SrO₂ (strontium peroxide) (Pnma), valence-band holes by r2SCAN + SOC -> Seebeck coefficient α for a doping density of 1e+18/cm³ at 900 K 850 μV K⁻¹, Seebeck coefficient α for a doping density of 1e+19/cm³ at 900 K 651 μV K⁻¹, Seebeck coefficient α for a doping density of 1e+20/cm³ at 900 K 453 μV K⁻¹, Seebeck coefficient α for a doping density of 1e+21/cm³ at 900 K 258 μV K⁻¹
barium zinc chromium oxide (BaZnCr₂O₈) (R3̄), electrons in the conduction band by HSE06 + SOC (remark: The electrons are so heavy that they may hop rather than move in bands, which the calculation assumes) -> Seebeck coefficient α for a doping density of 1e+18/cm³ at 900 K -842 μV K⁻¹, Seebeck coefficient α for a doping density of 1e+19/cm³ at 900 K -644 μV K⁻¹, Seebeck coefficient α for a doping density of 1e+20/cm³ at 900 K -445 μV K⁻¹, Seebeck coefficient α for a doping density of 1e+21/cm³ at 900 K -247 μV K⁻¹
LiScP₂O₇ (lithium scandium pyrophosphate) (P2₁), valence-band holes by r2SCAN + SOC (remark: The holes are so heavy that they may hop rather than move in bands, which the calculation assumes) -> Seebeck coefficient α for a doping density of 1e+18/cm³ at 900 K 826 μV K⁻¹, Seebeck coefficient α for a doping density of 1e+19/cm³ at 900 K 628 μV K⁻¹, Seebeck coefficient α for a doping density of 1e+20/cm³ at 900 K 429 μV K⁻¹, Seebeck coefficient α for a doping density of 1e+21/cm³ at 900 K 227 μV K⁻¹
barium tin fluoride (Ba₄SnF₁₀) (I4/m), valence-band holes by r2SCAN + SOC (remark: The holes are so heavy that they may hop rather than move in bands, which the calculation assumes) -> Seebeck coefficient α for a doping density of 1e+18/cm³ at 900 K 771 μV K⁻¹, Seebeck coefficient α for a doping density of 1e+19/cm³ at 900 K 572 μV K⁻¹, Seebeck coefficient α for a doping density of 1e+20/cm³ at 900 K 373 μV K⁻¹, Seebeck coefficient α for a doping density of 1e+21/cm³ at 900 K 164 μV K⁻¹
PtSi₃P₂ (P1), electrons in the conduction band by HSE06 + SOC -> Seebeck coefficient α for a doping density of 1e+18/cm³ at 900 K -546 μV K⁻¹, Seebeck coefficient α for a doping density of 1e+19/cm³ at 900 K -361 μV K⁻¹, Seebeck coefficient α for a doping density of 1e+20/cm³ at 900 K -198 μV K⁻¹, Seebeck coefficient α for a doping density of 1e+21/cm³ at 900 K -101 μV K⁻¹
Na₃RhCl₆ (sodium hexachlororhodate(III)) (P3̄1c), electrons in the conduction band by HSE06 + SOC -> Seebeck coefficient α for a doping density of 1e+18/cm³ at 900 K -788 μV K⁻¹, Seebeck coefficient α for a doping density of 1e+19/cm³ at 900 K -589 μV K⁻¹, Seebeck coefficient α for a doping density of 1e+20/cm³ at 900 K -391 μV K⁻¹, Seebeck coefficient α for a doping density of 1e+21/cm³ at 900 K -191 μV K⁻¹
cubic sodium bismuthide, valence-band holes by HSE06 + SOC -> Seebeck coefficient α for a doping density of 1e+18/cm³ at 900 K -83 μV K⁻¹, Seebeck coefficient α for a doping density of 1e+19/cm³ at 900 K -49 μV K⁻¹, Seebeck coefficient α for a doping density of 1e+20/cm³ at 900 K 170 μV K⁻¹, Seebeck coefficient α for a doping density of 1e+21/cm³ at 900 K 114 μV K⁻¹
Zn₃(AsO₄)₂ (zinc arsenate) (P2₁/c), valence-band holes by r2SCAN + SOC -> Seebeck coefficient α for a doping density of 1e+18/cm³ at 900 K 770 μV K⁻¹, Seebeck coefficient α for a doping density of 1e+19/cm³ at 900 K 572 μV K⁻¹, Seebeck coefficient α for a doping density of 1e+20/cm³ at 900 K 374 μV K⁻¹, Seebeck coefficient α for a doping density of 1e+21/cm³ at 900 K 182 μV K⁻¹